r2SCAN+rVV10 gives HgTc2O8 (P-3m1) an energy above hull of 0.0 meV/atom, a cohesive energy of 4.62 eV/atom, a density of 5.31 g/cm³ and a formation energy with spin-orbit coupling of -1.261 eV/atom. r2SCAN+rVV10 shifted to the HSE06 gap predicts that C22H26CdN4O6 (C2) has an onset of direct absorption at 1 per μm of 5.41 eV, a theoretical onset above band gap of 0.19 eV, an onset of direct absorption at 10 per μm of 5.57 eV, a direct absorption at 589 nm of 0.00 per μm and an efficiency of an ideal solar cell 0.5 μm thick by direct absorption of 0.0 %.